First-principles data

formula  symmetry  functional  result
Mg2Cd2ZnCuO6  Cm  MACE-MPA-0 (machine-learned potential)  unit-cell volume (24 atoms) 326.4 Å³
CaLa3Co8P8  P4/mmm  r2SCAN  volume of the conventional unit cell (20 atoms) 309.6 Å³
monoclinic Cr1 Te6 V2  C2/m  r2SCAN+rVV10  unit-cell volume 468.4 Å³; number of formula units Z 2
Zr2Co2Ga  Immm  r2SCAN  unit cell volume 159.8 Å³; number of atoms in the cell 10